First-principles data

Sr2MnTiO6 (Fm-3m); r²SCAN+U; entropy of lattice vibrations at 50 K 9 J/(mol K); entropy of lattice vibrations at 100 K 45 J/(mol K); entropy of lattice vibrations at 200 K 128 J/(mol K); entropy of lattice vibrations at 298 K 199 J/(mol K); entropy of lattice vibrations at 600 K 352 J/(mol K); entropy of lattice vibrations at 1000 K 474 J/(mol K)
Ni2 O6 Sr3 (R-3c, rhombohedral); r²SCAN+U; entropy of lattice vibrations at 50 K 12 J/(mol K); entropy of lattice vibrations at 100 K 55 J/(mol K); entropy of lattice vibrations at 200 K 152 J/(mol K); entropy of lattice vibrations at 298 K 233 J/(mol K); entropy of lattice vibrations at 600 K 404 J/(mol K); entropy of lattice vibrations at 1000 K 539 J/(mol K)
Mg2 O8 V3 (C2/m, monoclinic); r²SCAN+U; entropy of lattice vibrations at 50 K 6 J/(mol K); entropy of lattice vibrations at 100 K 35 J/(mol K); entropy of lattice vibrations at 200 K 122 J/(mol K); entropy of lattice vibrations at 298 K 205 J/(mol K); entropy of lattice vibrations at 600 K 396 J/(mol K); entropy of lattice vibrations at 1000 K 552 J/(mol K)
O6 Sr2 Y1 Zr1 (P2<sub>1</sub>/c, monoclinic); r²SCAN; molar heat capacity at constant volume at 50 K 51 J/(mol K); molar heat capacity at constant volume at 100 K 117 J/(mol K); molar heat capacity at constant volume at 200 K 186 J/(mol K); molar heat capacity at constant volume at 298 K 214 J/(mol K); molar heat capacity at constant volume at 600 K 239 J/(mol K); molar heat capacity at constant volume at 1000 K 246 J/(mol K)
VRu (P2/m); r²SCAN; energy above the convex hull 7 meV atom⁻¹; E<sub>coh</sub> 5.81 eV atom⁻¹; total density of states (TDOS) at E<sub>F</sub> 0.48 per eV per atom; bare electronic specific heat coefficient γ 2.26 mJ/(mol K²); mass per unit volume 9.39 g/cc
Se5 Si1 Y7 (Cmcm, orthorhombic); r²SCAN; energy above the convex hull 59 meV atom⁻¹; E<sub>coh</sub> 5.25 eV atom⁻¹; total density of states (TDOS) at E<sub>F</sub> 0.48 per eV per atom; bare electronic specific heat coefficient γ 14.8 mJ/(mol K²); mass per unit volume 5.40 g/cc
CrTiCoSi (F-43m); PBEsol+DMFT; electronic heat capacity coefficient 36.300 mJ/(mol K²)
Bi1 Ga2 Sb1 (P-4m2, tetragonal); PET-OMAD-S (machine-learned potential); isotropically averaged linear thermal expansion coefficient (TEC) at room temperature 6.817 ppm/K; macroscopic Grüneisen parameter at room temperature 0.668; isobaric heat capacity at room temperature 96.52 J/(mol K); S(298.15 K) 171.60 J/(mol K)
Cu1 Hf4 Ni3 (Pmm2, orthorhombic); r²SCAN; energy above the convex hull 19 meV atom⁻¹; E<sub>coh</sub> 5.81 eV atom⁻¹; total density of states (TDOS) at E<sub>F</sub> 0.61 per eV per atom; bare electronic specific heat coefficient γ 11.44 mJ/(mol K²); mass per unit volume 12.19 g/cc; E<sub>form</sub> (SOC) -0.409 eV atom⁻¹
Nb3 Ta4 W1 (P4/mmm, tetragonal); r²SCAN; energy above the convex hull 17 meV atom⁻¹; E<sub>coh</sub> 7.40 eV atom⁻¹; total density of states (TDOS) at E<sub>F</sub> 1.19 per eV per atom; bare electronic specific heat coefficient γ 22.48 mJ/(mol K²); mass per unit volume 13.9 g/cc; E<sub>form</sub> (SOC) -0.017 eV atom⁻¹
Al2 Co1 Fe1 (P4/mmm, tetragonal); r²SCAN; energy above the convex hull 15 meV atom⁻¹; E<sub>coh</sub> 4.52 eV atom⁻¹; total density of states (TDOS) at E<sub>F</sub> 0.26 per eV per atom; bare electronic specific heat coefficient γ 2.48 mJ/(mol K²); mass per unit volume 5.86 g/cc
amorphous Si71La18B11 oxynitride with 27% N; r²SCAN+rVV10 (remark: a learned potential made the glass); vibrational contribution to the entropy at room temperature 1.79 k_B per atom; zero-point vibrational energy (ZPVE) 100 meV atom⁻¹